Simulation summary

We ran vdW-DF-cx on RbBi2 (Fd-3m) and found that its volume is 36 Å³ per atom.
When VMoRh3 (C2/c) is calculated with r²SCAN, the electrons per atom (filled shells, V 3d) is 3.7, the band centre from the Fermi level (filled shells, V 3d) is -2.01 eV, the electrons per atom (filled shells, Mo 4d) is 5.1, the band centre from the Fermi level (filled shells, Mo 4d) is -2.86 eV, the electrons per atom (filled shells, Rh 4d) is 8.2 and the band centre from the Fermi level (filled shells, Rh 4d) is -3.11 eV.
When LaNi4In (Cmmm) is calculated with r²SCAN, the volume is 16 Å³ per atom.
We ran r²SCAN on InBNP (R3m) (under 15 GPa pressure) and found that its change in volume is -8.681 %.
We ran r2SCAN+rVV10 shifted to the HSE06 gap on Ba2Cu2S3 (C2/m) and found that its refractive index at 589 nm (at 27° from c) is 2.44, its refractive index at 589 nm (at 17° from a) is 2.83 and its refractive index at 589 nm (along b) is 2.90.
When Cd2Cl3F (C2/m) is calculated with r2SCAN+rVV10, the mean electron effective mass is 0.44 electron masses.
We ran r²SCAN on β-silver metavanadate (Cm) and found that its highest mode slope is 0.3 cm-1/GPa, its highest mode Gruneisen parameter is 0.03, its least Gruneisen parameter of modes from 50 cm-1 is -0.12 and its bulk modulus is 77 GPa.
We ran r²SCAN on Cu4O(PO4)2 (Pnma) (T = 300 K) and found that its lattice thermal conductivity is 1.3 W/(m K), its isotopically pure lattice thermal conductivity is 1.3 W/(m K), its lattice thermal conductivity in 100 nm grains is 1.1 W/(m K), its lattice thermal diffusivity is 0.51 mm²/s, its isochoric heat capacity is 2.54 MJ/(m³ K) and its heat capacity weighted anharmonic linewidth percent of frequency is 6.8.